Computed values

[r2SCAN+rVV10] NaSr2IO6 [R-3]: unit cell volume (hexagonal axes, Z = 3) = 398.4 Å³
[vdW-DF-cx] tetragonal chromium nitride (CrN) [I4/mmm, No. 139]: unit cell volume = 34.29 Å³, number of atoms in the cell = 4
[DFT-r2SCAN] orthorhombic SrPdCu [Pnma, No. 62]: unit cell volume (Z = 4) = 253.2 Å³
[PET-OMAD-S (machine-learned potential)] orthorhombic Pt2B [Pnnm, No. 58]: unit cell volume = 77.10 Å³, number of formula units Z = 2, volume per atom = 12.85 Å³
[DFT-r2SCAN] BeZn2Si3As6 [Pna21]: unit cell volume = 989.8 Å³, number of atoms in the cell = 48
[DFT-r2SCAN] rock-salt scandium antimonide: unit cell volume (8 atoms) = 203.5 Å³
[DFT-PBEsol] bcc iron [Im-3m, No. 229]: unit cell volume = 21.67 Å³, number of atoms in the cell = 2
[SevenNet-l3i5 (machine-learned potential)] tetragonal In2GaYN4 [I-4, No. 82]: unit cell volume = 247.1 Å³, number of formula units Z = 2, volume per atom = 15.45 Å³